{"formula": "BeH2", "sg": "I-42d", "xc": "optB86b-vdW", "volume of the unit cell (12 atoms) [Å³]": 95.65}
{"formula": "AgCuF6S", "sg": "Cmcm", "xc": "r²SCAN+rVV10", "volume of the unit cell (Z = 4) [Å³]": 509.8}
{"formula": "In2GaP3", "sg": "I-4m2", "xc": "DFT-PBE", "volume of the unit cell [Å³]": 294.0, "number of formula units Z": 2}
{"formula": "Cu2Ti", "sg": "P6/mmm", "xc": "DFT-HSE06", "volume of the unit cell [Å³]": 39.69, "number of atoms in the cell": 3}
{"formula": "IrRh2Al3", "sg": "P4/mmm", "xc": "DFT (LDA)", "volume of the unit cell [Å³]": 77.84, "number of formula units Z": 1}
{"formula": "Cu2InO4Sc", "sg": "P2/m", "xc": "SevenNet-0 (machine-learned potential)", "volume of the unit cell (Z = 1) [Å³]": 109.5}
{"formula": "YRu2O6", "sg": "Pbcn", "xc": "DFT-r2SCAN", "volume of the unit cell (Z = 4) [Å³]": 412.6}
{"formula": "Eu2O6S", "sg": "C2/c", "xc": "r²SCAN+D3", "volume of the unit cell [Å³]": 443.2, "number of formula units Z": 4}
{"formula": "Au2Na", "sg": "Fd-3m", "xc": "PET-MAD-S 1.6 (machine-learned potential)", "volume of the unit cell [Å³]": 487.0, "number of atoms in the cell": 24}
{"formula": "AgIO3", "sg": "Pca2_1", "xc": "revPBE", "volume of the unit cell (40 atoms) [Å³]": 772.0, "volume per atom [Å³]": 19.30}
{"formula": "CuSiBO4", "sg": "I-4", "xc": "r²SCAN+U", "volume of the unit cell (14 atoms) [Å³]": 140.4}
{"formula": "VOBr2", "sg": "Imm2", "xc": "HSE06+D3", "volume of the unit cell (Z = 2) [Å³]": 165.3, "volume per atom [Å³]": 20.66}
{"formula": "Ag2TeY5", "sg": "I4/mcm", "xc": "DFT-r2SCAN", "volume of the unit cell [Å³]": 866.2, "number of atoms in the cell": 32}
{"formula": "MoSi4W", "sg": "C2/m", "xc": "DFT-PBEsol", "volume of the unit cell [Å³]": 159.8, "number of formula units Z": 2, "volume per atom [Å³]": 13.31}
{"formula": "PtAu2Al", "sg": "I-4m2", "xc": "EAM (force field)", "volume of the unit cell [Å³]": 128.6, "number of formula units Z": 2}
{"formula": "Sc4FeCo", "sg": "P4/mmm", "xc": "DFT-PBEsol", "volume of the unit cell (Z = 1) [Å³]": 109.0}